First-principles data

r2SCAN+rVV10 predicts that Rb2CuTaSe4 (#70) has an isochoric heat capacity CV at T = 50 K of 99.2 J/(mol K), an isochoric heat capacity CV at T = 100 K of 151.2 J/(mol K), an isochoric heat capacity CV at T = 200 K of 183.2 J/(mol K), an isochoric heat capacity CV at T = 298 K of 191.2 J/(mol K), an isochoric heat capacity CV at T = 600 K of 197.6 J/(mol K) and an isochoric heat capacity CV at T = 1000 K of 198.4 J/(mol K). r2SCAN+rVV10 predicts that Rb2LuScS4 (#164) has an isochoric heat capacity CV at T = 50 K of 57.6 J/(mol K), an isochoric heat capacity CV at T = 100 K of 121.6 J/(mol K), an isochoric heat capacity CV at T = 200 K of 172.0 J/(mol K), an isochoric heat capacity CV at T = 298 K of 186.4 J/(mol K), an isochoric heat capacity CV at T = 600 K of 196.0 J/(mol K) and an isochoric heat capacity CV at T = 1000 K of 198.4 J/(mol K). r2SCAN+U predicts that Ca2MnWO6 (P21/c) has an isochoric heat capacity CV at T = 50 K of 29 J/(mol K), an isochoric heat capacity CV at T = 100 K of 85 J/(mol K), an isochoric heat capacity CV at T = 200 K of 160 J/(mol K), an isochoric heat capacity CV at T = 298 K of 197 J/(mol K), an isochoric heat capacity CV at T = 600 K of 233 J/(mol K) and an isochoric heat capacity CV at T = 1000 K of 243 J/(mol K). r2SCAN+rVV10 predicts that LiBa2AlS4 (#11) has an isochoric heat capacity CV at T = 50 K of 55.2 J/(mol K), an isochoric heat capacity CV at T = 100 K of 108.8 J/(mol K), an isochoric heat capacity CV at T = 200 K of 160.0 J/(mol K), an isochoric heat capacity CV at T = 298 K of 179.2 J/(mol K), an isochoric heat capacity CV at T = 600 K of 193.6 J/(mol K) and an isochoric heat capacity CV at T = 1000 K of 197.6 J/(mol K). r2SCAN meta-GGA gives Nb3O7F (Cm) an isochoric heat capacity CV at T = 50 K of 24 J/(mol K), an isochoric heat capacity CV at T = 100 K of 81 J/(mol K), an isochoric heat capacity CV at T = 200 K of 163 J/(mol K), an isochoric heat capacity CV at T = 298 K of 205 J/(mol K), an isochoric heat capacity CV at T = 600 K of 252 J/(mol K) and an isochoric heat capacity CV at T = 1000 K of 265 J/(mol K). r2SCAN+rVV10 gives Sr3Bi2Te2S4 (R-3m) an isochoric heat capacity CV at T = 50 K of 109 J/(mol K), an isochoric heat capacity CV at T = 100 K of 199 J/(mol K), an isochoric heat capacity CV at T = 200 K of 251 J/(mol K), an isochoric heat capacity CV at T = 298 K of 263 J/(mol K), an isochoric heat capacity CV at T = 600 K of 272 J/(mol K) and an isochoric heat capacity CV at T = 1000 K of 274 J/(mol K). r2SCAN meta-GGA gives scandium digermanide (ScGe2) (#63) an isochoric heat capacity CV at T = 50 K of 20.1 J/(mol K), an isochoric heat capacity CV at T = 100 K of 47.7 J/(mol K), an isochoric heat capacity CV at T = 200 K of 66.0 J/(mol K), an isochoric heat capacity CV at T = 298 K of 70.5 J/(mol K), an isochoric heat capacity CV at T = 600 K of 73.8 J/(mol K) and an isochoric heat capacity CV at T = 1000 K of 74.4 J/(mol K). r2SCAN+rVV10 gives SrCaZnAs2 (#36) an isochoric heat capacity CV at T = 50 K of 42.0 J/(mol K), an isochoric heat capacity CV at T = 100 K of 86.5 J/(mol K), an isochoric heat capacity CV at T = 200 K of 113.0 J/(mol K), an isochoric heat capacity CV at T = 298 K of 119.0 J/(mol K), an isochoric heat capacity CV at T = 600 K of 123.5 J/(mol K) and an isochoric heat capacity CV at T = 1000 K of 124.0 J/(mol K). r2SCAN+U predicts that SrNi2F6 (#162) has an isochoric heat capacity CV at T = 50 K of 38.7 J/(mol K), an isochoric heat capacity CV at T = 100 K of 94.5 J/(mol K), an isochoric heat capacity CV at T = 200 K of 164.7 J/(mol K), an isochoric heat capacity CV at T = 298 K of 192.6 J/(mol K), an isochoric heat capacity CV at T = 600 K of 216.0 J/(mol K) and an isochoric heat capacity CV at T = 1000 K of 221.4 J/(mol K). r2SCAN meta-GGA gives Ru5Si3 (Pbam) an isochoric heat capacity CV at T = 50 K of 33.6 J/(mol K), an isochoric heat capacity CV at T = 100 K of 96.0 J/(mol K), an isochoric heat capacity CV at T = 200 K of 158.4 J/(mol K), an isochoric heat capacity CV at T = 298 K of 178.4 J/(mol K), an isochoric heat capacity CV at T = 600 K of 193.6 J/(mol K) and an isochoric heat capacity CV at T = 1000 K of 197.6 J/(mol K). r2SCAN+rVV10 predicts that Mg(ClO3)2·2H2O (#14) has an isochoric heat capacity CV at T = 50 K of 45 J/(mol K), an isochoric heat capacity CV at T = 100 K of 102 J/(mol K), an isochoric heat capacity CV at T = 200 K of 177 J/(mol K), an isochoric heat capacity CV at T = 298 K of 226 J/(mol K), an isochoric heat capacity CV at T = 600 K of 294 J/(mol K) and an isochoric heat capacity CV at T = 1000 K of 326 J/(mol K). r2SCAN meta-GGA gives NiZnSb (#216) an isochoric heat capacity CV at T = 50 K of 24.3 J/(mol K), an isochoric heat capacity CV at T = 100 K of 51.6 J/(mol K), an isochoric heat capacity CV at T = 200 K of 67.5 J/(mol K), an isochoric heat capacity CV at T = 298 K of 71.4 J/(mol K), an isochoric heat capacity CV at T = 600 K of 74.1 J/(mol K) and an isochoric heat capacity CV at T = 1000 K of 74.4 J/(mol K).